Calculated properties

When PdLa4Se2S (#10) is calculated with r2SCAN+rVV10, the stiffness coefficient c46 is 11.8 GPa. We ran HSE06 on the cesium tantalum sulfide CsTaS4 (#4) and found that its atomic volume is 34 A^3/atom. When beta-V2Zn2O7 (#12) is calculated with r2SCAN, the ΔEf is -2.2 eV/atom. When the point defect V_Zn^{0} in ZnAg2SiO4 (#82) (zinc-rich environment) is calculated with r2SCAN, the energy of formation is 5.2 eV. We ran PBEsol+DMFT at 600 K on the scandium vanadium nitride ScVN2 (#141) (double counting: following, bands: pbesol, kelvin: 600) and found that its magnetic-ion share of the DMFT DOS at the gap edge where that share is smaller (0 if gapless or if a wide band sets the gap) is 0.00 %. When a random solid solution of GeS1.25Se0.75 (#122) is calculated with r2SCAN+rVV10, the mean nearest-neighbor Ge–Se bond distance is 2.36 Å and the mean nearest-neighbor Ge–S bond distance is 2.23 Å. We ran r2SCAN+rVV10 on the francium radium niobium selenide FrRaNbSe4 (#11) and found that its atomic volume is 36 A^3/atom. We ran HSE06 on Li11AuMo6O24 (P1) and found that its computed direct gap Eg^dir is 4.54 eV, its computed energy gap including spin-orbit interaction is 4.33 eV, its calculated density is 3.47 g cm⁻³ and its E_hull (compound itself excluded from the hull) is 29 meV atom⁻¹. We ran PET-OMat-S (machine-learned potential) on SrPtGe3 (I4mm) (on the lattice of SrNiGe3) and found that its frequency of the lowest Γ-point optical mode (negative values denote imaginary frequencies) is 89.83 cm^-1. We ran PET-MAD-S 1.6 (machine-learned potential) on Zn3CdS3Te (#156) (-0.75% uniaxial deformation along [1-100]) and found that its atomic volume is 23 A^3/atom. We ran r2SCAN on Y12Co6Ge (Im-3) and found that its atomic volume is 24 A^3/atom. We ran r2SCAN on the platinum telluride Pt5Te4 (#14) and found that its atomic volume is 22 A^3/atom. We ran HSE06 on the point defect La_i in lanthanum copper sulfide LaCuS2 (#14) and found that its (3+/2+) triple donor level above the valence band is 1.39 eV and its (3+/2+) triple donor level below the conduction band is 0.80 eV. When Pd2I3Br (#2) is calculated with r2SCAN, the magnetization M is 0.0 μ_B/atom. We ran PBEsol on Al2GaAs2P (#8) and found that its direction-averaged hole mass mh (harmonic mean) is 0.224 m_0, its G_Hill is 42.93 GPa, its Young's modulus E in the Hill approximation is 108.4 GPa, its Poisson's ratio (Voigt–Reuss–Hill average) is 0.263 and its hardness (Vickers, empirical estimate) is 6.482 GPa. When chalcopyrite AlAgSe2 (#122) is calculated with r2SCAN, the ΔEf is -0.7 eV/atom.